Computed values

We ran r²SCAN+rVV10 and r²SCAN on triclinic NSe₂ [P1] (remark: signs depend on the cell's orientation) and found that its piezoelectric stress coefficient e21 is 0.02 C m⁻², its piezoelectric stress coefficient e22 is 0.09 C m⁻², its piezoelectric stress coefficient e23 is 0.01 C m⁻², its piezoelectric stress coefficient e24 is 0.00 C m⁻², its piezoelectric stress coefficient e25 is 0.01 C m⁻² and its piezoelectric stress coefficient e26 is 0.01 C m⁻².

When orthorhombic Ag₂SrBSe₄ [I222] is calculated with DFT (r2SCAN), the average volume of silver atoms by Bader partitioning is 20.7 Å³, the average volume of strontium atoms by Bader partitioning is 19.3 Å³, the average volume of boron atoms by Bader partitioning is 6.6 Å³ and the average volume of selenium atoms by Bader partitioning is 28.0 Å³.